First-principles data

We ran r2SCAN+rVV10 on Cd₃Se₂S in #9 (at T = 300 K) and found that its median phonon MFP for thermal transport is 160 nm, its median group velocity of heat-carrying phonons is 1.8 km s⁻¹ and its τ_median of heat-conducting phonons is 85 ps.
We ran HSE06 on a random solid solution of Ca₀.₂₅Ba₀.₇₅MoO₄ in #88 and found that its computed SOC-corrected band gap is 5.38 eV and its computed band gap bowing parameter is 0.16 eV.